With r²SCAN, we obtain for orthorhombic AgF$_{4}$Y [Cmmm] a distance between the nearest yttrium and fluorine atoms of 2.13 Å and a distance between the nearest silver and fluorine atoms of 2.41 Å. Calculations on Ca3HoSb3 [Cc] with r2SCAN+rVV10 yield a distance between the nearest holmium and antimony atoms of 3.06 Å and a distance between the nearest calcium and antimony atoms of 3.11 Å.